Calculations on LiTiO2 (space group Fd-3m) with r2SCAN yield a spectrally averaged (700–1350 nm) volume-normalised absorption of a small nanosphere in water of 22.93 μm² per μm³ and a spectrally averaged (400–700 nm) volume-normalised absorption of a small nanosphere in water of 15.5 μm² per μm³.